KNb<sub>3</sub>O<sub>8</sub> in #63 by r²SCAN shifted to the HSE06 gap → refractive index extrapolated to infinite wavelength 1.99, high-frequency dielectric constant 3.97, real part of the complex refractive index at 589 nm 2.04, optical anisotropy Δn in the long-wavelength limit 0.094, birefringence at 589 nm 0.098, reciprocal dispersive power 27
Sc<sub>2</sub>RuZn<sub>3</sub> in #194 by DFT-r2SCAN → ε″ (interband, 3 eV) 14, ε″ (interband, 5 eV) 7.1
Pbam Ru5Si3(110) on F-43m ScAuSn(110) by r²SCAN+rVV10 (remark: this method failed a lab check: work of separation) → work of separation 3.18 J/m2
Ga4SnSb2Te in I-42m by r²SCAN with spin–orbit coupling (remark: The undoped crystal's own electrons and holes change the coefficient by 10 μV/K or more up to 10¹⁸ per cm³ at 600 K and up to 10¹⁹ at 900 K, and the second set's often at heavier doping and lower temperature too. Those values, of which some even have their sign reversed, hang on the gap, and on giving electrons and holes the same relaxation time. r2SCAN usually makes a gap too narrow. HSE06 gives these bands a gap of 0.63 eV) → undoped Seebeck coefficient at 300 K -354 μV/K, undoped Seebeck coefficient at 600 K -213 μV/K, undoped Seebeck coefficient at 900 K -185 μV/K